Computed values

1. rhombohedral CsNa2BiBr6 (space group R3): r2SCAN+rVV10 m*_DOS (electrons) 3.5 mₑ, conduction band effective density of states Nc at 300 K 1.7e+20 cm^-3, gap to the next-higher conduction band 0.11 eV, effective mass of a hole (m*h) 5.0 mₑ, hole DOS effective mass 9.2 mₑ, effective density of states for holes at T = 300 K 7e+20 cm^-3
2. orthorhombic CsAgPuTe3 (space group Cmcm): r2SCAN+rVV10 energy above the convex hull 1 meV atom⁻¹, cohesion energy 3.56 eV per atom, density 6.74 g/cm3, formation energy with SOC -1.040 eV per atom
3. orthorhombic BaCa3O4 (space group Cmmm), at 4.5 GPa: HSE06+BSE refractive index at 589 nm including excitonic effects 2.019
4. YAlO3 (space group Pnma), Mo substituting for Al, 1 in 8: r2SCAN (remark: doubtful: differences from other cells or methods may come from unequal k-meshes, smearings or other settings) maximum local spin moment 1.781 μB
5. ZrN/O-terminated diamond (111) Schottky contact: r2SCAN interface energy -5.89 J/m^2
6. rhombohedral HfZr3Nb8 (space group R3m): r2SCAN μ0M 0.093 T, spin polarization at the Fermi level -21 %
7. Hf2Zr3Se4Te6 (space group Cm), -3% uniaxial strain along [100]: r2SCAN+D3(BJ) d_max from Hf to its first coordination shell 2.907 Å, avg. transverse strain εT 0.820 %
8. cubic Y2PdAg (space group Fm-3m): PBEsol lowest Γ-point phonon frequency excluding acoustic modes (imaginary reported as negative) 57.34 1/cm
9. LiCoIrSi (space group F-43m), 1 + 1 superlattice: PBEsol incompressibility 219 GPa
10. Fr2Ti2O5 (space group C2/m), at 300 K: r2SCAN+U lattice thermal conductivity 2.6 W/(m K), κL (isotopically pure) 2.7 W/(m K), lattice thermal conductivity κL for 100 nm grains 2.1 W/(m K), lattice thermal diffusivity αL 1.5 mm²/s, constant-volume heat capacity 1.77 MJ/(m³ K), heat-capacity-weighted phonon–phonon linewidth in per cent of frequency 2.7
11. tetragonal Ag2CdO4 (space group I41/amd): HSE06 computed bandgap 1.98 eV
12. CdGeP2 chalcopyrite, P_Ge center: r2SCAN with HSE06 band edges 300 K emission peak width (FWHM) for capture of a VBM hole by the 0 charge state 0.36 eV
13. rhombohedral Ta6Au2C3 (space group R-3m): r2SCAN mean atomic volume 14.5 Å^3/atom
14. rhombohedral perovskite LaAlO3, F_O–N_O center: r2SCAN minimum energy found with respect to the nearest pair for charge 0 and defect–defect distance 5.37 Å 0.03 eV
15. triclinic In5SnBi3Te (space group P1): HSE06 mean atomic volume 37.7 Å^3/atom
16. K2AgCuCl6 (space group C2/m): r2SCAN+U+rVV10 nearest-neighbour bond length d(Cu–Cl) 2.28 Å, nearest-neighbour bond length d(Ag–Cl) 2.41 Å, nearest-neighbour bond length d(K–Cl) 3.23 Å
17. orthorhombic PdFeOTe (space group Pmmn), spins up-up-down-down: PBEsol+SOC average DOS within approximately ±0.4 eV of the Fermi level 0.854 states/eV per atom, maximum local spin moment 2.793 μB, maximum absolute local orbital moment 0.094 μB, energy difference E − E(ferromagnetic start) 132.1 meV per Fe atom
18. Ge2SbSe3 (space group P21/m): r2SCAN+rVV10 unscreened Drude plasma energy 1.89 eV, minimum unscreened ħω_p over polarizations 0.79 eV, lowest bulk plasmon energy 0.70 eV, width of the transparent window on the high-energy side of the plasmon 0.00 eV, solar absorptance at zero transmittance 61 %, fraction of daylight transmitted by a 10-nm-thick film 32 %
19. tetragonal VPt (space group P4/mmm): r2SCAN average DOS within approximately ±0.4 eV of the Fermi level 0.750 states/eV per atom
20. W5Mo7 (space group P2/m): r2SCAN enthalpy of formation 0.00 eV per atom
21. monoclinic C12H8B2Br2O2 (space group P21/c): r2SCAN+rVV10 shifted to the HSE06 gap long-wavelength limit of the optical refractive index n∞ 1.91, ε∞ 3.66, real refractive index (589 nm) 1.98, Δn(λ → ∞) 0.368, Δn(589 nm) 0.409, Abbe value 17
22. C3H12Ag2Br2N6S3 (space group P2/c): r2SCAN+rVV10 energy above the convex hull 53 meV atom⁻¹, cohesion energy 3.82 eV per atom, density 2.89 g/cm3
23. orthorhombic RhSbS (space group Pca21): r2SCAN enthalpy of formation -0.67 eV per atom
24. hexagonal Mg2TiAlB8 (space group P6/mmm): r2SCAN incompressibility 185 GPa
25. ZnSe, V_Se–V_Zn center: r2SCAN (0/2−) thermodynamic transition level above the valence band edge 1.64 eV
26. monoclinic Zr2Ni2Si (space group C2/c): r2SCAN enthalpy of formation -0.68 eV per atom
27. triclinic Na4Ge2Te5 (space group P-1): HSE06 computed direct gap Eg^dir 1.76 eV, computed SOC-corrected band gap 1.63 eV, computed direct band gap with SOC 1.73 eV
28. Pb12Bi2Se15 (space group I4/m): r2SCAN+rVV10 incompressibility 48 GPa
29. (100) B2 IrAl surface, half a layer of Al termination above Ir: r2SCAN work function 4.16 eV
30. P-31c Ti6O(0001) on F-43m CdSe(111)A: r2SCAN+rVV10 (remark: this method failed a lab check: work of separation) work of interfacial separation 2.45 J/m^2
31. tetragonal La2Ir4GaAs3 (space group P-4m2): r2SCAN G 59.5 GPa, modulus of elasticity in tension 159 GPa, ν 0.34, density 12 g/cm3, B 163 GPa, universal elastic anisotropy index 0.20
32. cubic Ru2ZnSb (space group Fm-3m): r2SCAN enthalpy of formation -0.12 eV per atom